Computed values

r2SCAN predicts that NaCl-type ErAs has a nearest neighbours (Er–As) of 2.87 Å. r2SCAN predicts that YNb2Si2 in I4/mmm has a nearest neighbours (Si–Si) of 2.38 Å, a nearest neighbours (Nb–Si) of 2.65 Å and a nearest neighbours (Y–Si) of 3.08 Å.